Formula & Space group & System & Functional & Remark & Coefficient of the T-linear term in the electronic heat capacity [mJ/(mol K²)] \\
\hline
ZrCo2As2 & I4/mmm & - & PBEsol+DMFT & - & 32.665 \\
Ti$_2$Mo$_2$C$_3$ & R$\bar{3}$m, #166 & - & PBEsol+DMFT & - & 9.989 \\
SrTi$_2$C$_2$ & I4/mmm, #139 & - & PBEsol+DMFT & - & 6.205 \\
Sc4RuAg3 & P4/mmm & - & PBEsol+DMFT & - & 12.672 \\
Co$_4$Cu$_3$ & I4/mmm, #139 & - & PBEsol+DMFT & - & 126.14 \\
Ru$_3$Co$_2$ & I4/mmm, #139 & -2.4% uniaxial strain along [001] & PBEsol+DMFT & - & 32.960 \\
Cr4Cu2CN & Pmm2 & +1.5% uniaxial strain along [001], other dimensions held & PBEsol+DMFT & doubtful: differences from other cells or methods may come from unequal k-meshes, smearings or other settings & 27.560 \\
CoNi2Hg & P4/mmm & on the lattice of CoNi2Zn & PBEsol+DMFT & - & 49.72 \\
Ta3Mo2 & I4/mmm & - & PBEsol+DMFT & - & 11.205 \\
Rh$_2$CoSe$_6$ & C2/m, #12 & - & PBEsol+DMFT & - & 7.344 \\
YPd2As2 & P-3m1 & - & PBEsol+DMFT & - & 6.940 \\
CuAgIrBr6 & R3 & +2.4% biaxial strain in the (0001) plane & PBEsol+DMFT & - & 29.655 \\
Pd5SiP & P4/mmm & - & PBEsol+DMFT & - & 7.889 \\
Hf$_3$TaRh$_2$ & P4/mmm, #123 & - & PBEsol+DMFT & - & 8.460 \\
NiPtSb$_2$ & P$\bar{3}$m1, #164 & - & PBEsol+DMFT & - & 5.968 \\
YTiB₄ & Pmmm, orthorhombic & - & PBEsol+DMFT & - & 3.774 \\
HfW$_4$VN$_6$ & P3m1, #156 & on the lattice of HfTi4VN6 & PBEsol+DMFT & - & 17.95 \\
ScNb$_3$C$_2$P$_2$ & P3m1, #156 & -0.5% uniaxial strain along [1-100] & PBEsol+DMFT & - & 4.736 \\
NiCu (10$\bar{1}$1) surface & R$\bar{3}$m, #166 & 4.3 Å film & PBEsol+DMFT & - & 35.28 \\
Pt$_2$CoNi$_4$Al$_7$ & Pm, #6 & - & PBEsol+DMFT & - & 19.70 \\
Ni$_7$Sn & P$\bar{6}$m2, #187 & on the lattice of Ni7Ge & PBEsol+DMFT & - & 79.512 \\
VW & P4/nmm, #129 & - & PBEsol+DMFT & - & 4.788 \\
Ni3Te4 & R-3m & - & PBEsol+DMFT & - & 10.738 \\
Pd$_4$Ag & R$\bar{3}$m, #166 & - & PBEsol+DMFT & - & 21.275 \\